Simulation summary

monoclinic AlBiS$_{2}$ [C2/c] / hybrid DFT (HSE06) / calculated band gap: 0.00 eV
film of HfS$_{3}$(001) (P2$_{1}$/m) on AgGaTe$_{2}$(110) (I$\bar{4}$2d) / r²SCAN+rVV10 with HSE06 band edges / valence offset (film less substrate): -1.36 eV / conduction offset (film less substrate): -0.480 eV
glassy HfO$_{2}$-Y$_{2}$O$_{3}$ (molar ratio 71:29) / r²SCAN+rVV10 (remark: a learned potential made the glass) / density: 7.702 g/cm³ / Young's modulus: 132.148 GPa / mean coordination of the cations: 6.477 / mean bond length: 2.201 Å / formation energy: -3.808 eV/atom
tetragonal Rh$_{4}$NiLa$_{2}$Sb$_{3}$ [P$\bar{4}$m2], 121Sb Mössbauer spectrum / DFT (r2SCAN) / mean isomer shift against InSb: 2.08 mm/s
MgPdO3 [R-3] / DFT (PBEsol) (remark: without LO-TO splitting) / highest zone-center phonon: 647 cm⁻¹
monoclinic SnY$_{3}$Se$_{2}$ [C2/c], pair: Se Sn / a learned potential, in random cells that it relaxed and DFT didn't / ordering energy by a learned potential, in cells that it relaxed and DFT didn't: 27 meV per atom
ZrRh$_{3}$(110) (Pm$\bar{3}$m)/BeTe(110) (F$\bar{4}$3m) interface / r²SCAN+rVV10 / shortest distance across: 2.13 Å / interface dipole: 0.00 eV
orthorhombic HoCsSiS$_{4}$ [P2$_{1}$2$_{1}$2$_{1}$] / r²SCAN and r²SCAN+rVV10 (remark: signs depend on the cell's orientation) / electrons' part of the Pockels coefficient (r52): 0.16 pm/V / electrons' part of the Pockels coefficient (r63): 0.13 pm/V / electrons' part of the Pockels coefficient (r41): 0.16 pm/V
pseudobrookite TiFe$_{2}$O$_{5}$, calculated at 600 K / r²SCAN+U / lattice thermal conductivity (a): 4.5 W/(m K) / lattice thermal conductivity (b): 4.1 W/(m K) / lattice thermal conductivity (c): 5.6 W/(m K)
La3Sc5O12 [Ia-3d], Co on Sc's site / the study of a defect (r²SCAN, against HSE06's band edges) / defect's formation energy in mid-gap, under the growth that favours it: -0.27 eV
tetragonal SnHg$_{2}$SiP$_{4}$ [I$\bar{4}$] / HSE06 with spin–orbit coupling / undoped conductivity over relaxation time (a, 900 K): 0.0043 ×10¹⁸ per Ω m s / undoped conductivity over relaxation time (c, 900 K): 0.0042 ×10¹⁸ per Ω m s
cubic BiCoZr [F$\bar{4}$3m], -2% [110] uniaxial strain / DFT (PBEsol) / volume: 19.1 Å³ per atom
Hf2MoPt [Fm-3m] / DFT (r2SCAN) (remark: metallic, and in good metals electrons carry most of the heat) / electronic thermal conductivity by Wiedemann Franz at 300 K: 56 W/(m K) / bulk over shear modulus: 2.11 / longitudinal sound speed: 4.52 km/s / transverse sound speed: 2.44 km/s / mean sound speed: 2.72 km/s / Debye temperature: 310 K / minimum lattice thermal conductivity: 0.77 W/(m K)
monoclinic LiKCN$_{2}$ [P2/c] / DFT (r2SCAN) / formation energy: -0.63 eV per atom
orthorhombic BiBa$_{2}$KO$_{5}$ [Immm] / DFT (r2SCAN) / energy above hull: 42 meV/atom / cohesive energy: 4.43 eV/atom / density: 5.91 g/cm³ / formation energy with spin-orbit coupling: -1.997 eV/atom
SrAg2As2O7 [P1] / DFT (r2SCAN) / density: 5.46 g/cm³ / cohesive energy: 4.20 eV/atom
monoclinic Ga$_{10}$PtSr$_{3}$O$_{20}$ [C2/m] / hybrid DFT (HSE06) / electronic permittivity: 3.37 / refractive index: 1.83 / birefringence: 0.076 / reflectance below the gap: 0.087 / electronic polarisability: 46.5 Å³ per formula unit
Si$_{0.09375}$Ge$_{0.90625}$/Al$_{0.6875}$Ga$_{0.3125}$As$_{0.9375}$Sb$_{0.0625}$ heterojunction, pseudomorphic on Ge(110) / HSE06 with spin–orbit coupling (remark: this method failed a lab check: barrier for electrons) / electron barrier from the first layer into the second: 0.160 eV
TiSe2I2 [C2/m] / r²SCAN+D3(BJ) / calculated band gap: 0.93 eV
Chevrel-phase Mo$_{3}$Se$_{4}$, calculated at 600 K / DFT (r2SCAN) / median free path (heat carriers): 27 nm / median speed (heat carriers): 2.3 km/s / median lifetime (heat carriers): 12 ps
Ga$_{8}$Pd$_{6}$Mg, (10-11) film, thickness: approx. 12 Å, indexing: ordered cell / mBEEF / density of states within about 0.2 eV of the Fermi level: 0.287 states/eV per atom
monoclinic La$_{6}$SbSe$_{5}$ [C2/m] / r²SCAN+rVV10 / states at the Fermi level: 0.52 per eV per atom
monoclinic TlRbCsCl$_{3}$ [P2$_{1}$/m] / r²SCAN+rVV10 / energy above hull: 42 meV/atom / cohesive energy: 3.22 eV/atom / density: 4.07 g/cm³ / formation energy with spin-orbit coupling: -1.876 eV/atom
tetragonal Ni$_{2}$Zr$_{3}$Hf [P4mm] / DFT (r2SCAN) / resistivity times mean free path along worst axis: 15.1 ×10⁻¹⁶ Ω m²